DFT results

Pd8Si (C2/m, No. 12) by r²SCAN (remark: the magnetic order is undecided) => magnetic moment 0.74 μB/formula unit